{"compound": "BAlAsSb", "space_group": "R3m, rhombohedral", "method": "DFT (LDA)", "volume of the conventional unit cell (hexagonal axes, 12 atoms) [Å³]": 242.9, "volume per atom [Å³]": 20.24}
{"compound": "KBF4", "space_group": "R3m, rhombohedral", "method": "DFT-PBE", "volume of the conventional unit cell (hexagonal axes) [Å³]": 278.1, "number of formula units Z": 3}
{"compound": "PbZrPI", "space_group": "R3m", "method": "DFT-PBEsol", "volume of the conventional unit cell (hexagonal axes, 12 atoms) [Å³]": 336.4, "volume per atom [Å³]": 28.03}
{"compound": "ZnAsP", "space_group": "C2, monoclinic", "method": "DFT-r2SCAN", "volume of the conventional unit cell (Z = 4) [Å³]": 239.6}
{"compound": "Rb3LiSn4", "space_group": "P21, monoclinic", "method": "DFT-r2SCAN", "volume of the conventional unit cell [Å³]": 671.8, "number of formula units Z": 2}
{"compound": "Na3CrH6", "space_group": "R-3, rhombohedral", "method": "vdW-DF-cx", "volume of the conventional unit cell (hexagonal axes, 30 atoms) [Å³]": 344.0}
{"compound": "Ag2CdSnTe4", "space_group": "I-42m", "method": "DFT-PBEsol", "volume of the conventional unit cell (16 atoms) [Å³]": 525.3}
{"compound": "VNiSi", "space_group": "F-43m, cubic", "method": "MACE-MPA-0 (machine-learned potential)", "volume of the conventional unit cell (12 atoms) [Å³]": 164.6, "volume per atom [Å³]": 13.72}
{"compound": "Hf2Ti3Pt", "space_group": "R-3m", "method": "MS-B86bl", "volume of the conventional unit cell (hexagonal axes) [Å³]": 326.9, "number of atoms in the cell": 18}
{"compound": "WO2F", "space_group": "C2/c", "method": "r2SCAN+U", "volume of the conventional unit cell [Å³]": 236.6, "number of atoms in the cell": 16}
{"compound": "RhAsTe", "space_group": "P213, cubic", "method": "SCAN0", "volume of the conventional unit cell (Z = 4) [Å³]": 228.7, "volume per atom [Å³]": 19.06}
{"compound": "Nb2CN", "space_group": "Imma, orthorhombic", "method": "PET-OMat-S (machine-learned potential)", "volume of the conventional unit cell (Z = 8) [Å³]": 362.2}